{"compound": "C₆H₆BFO₂", "space_group": "P2₁/c, No. 14", "system": "under biaxial strain of +1% in the (010) plane", "method": "HSE06+D3", "calculated direct band gap [eV]": 4.994, "directional harmonic mean hole mass ⟨1/m_h*⟩⁻¹ [m₀]": 3.443, "elastic strain energy [meV atom⁻¹]": -0.035, "mean in-plane normal stress in the tension-positive convention [GPa]": 0.315}
{"compound": "TiTa₃Si₂(101) slab", "space_group": "P2₁/m, No. 11", "method": "r2SCAN meta-GGA", "surface formation energy [J/m2]": 2.57}
{"compound": "YCrO3", "space_group": "Pnma", "method": "r2SCAN+U", "RMS atomic displacement (O, a axis, 298 K) [angstrom]": 0.069, "square root of the b-axis mean-square displacement of O at 298 K [angstrom]": 0.072, "u_rms of O along c at 298 K [angstrom]": 0.071}
{"compound": "LaNiSb", "space_group": "P6₃/mmc, No. 194", "method": "r2SCAN meta-GGA", "density [g/cm3]": 7.42, "E_hull (compound itself excluded from the hull) [meV atom⁻¹]": 55, "cohesive energy E_c [eV/atom]": 4.68, "N(E_F) [per eV per atom]": 0.34}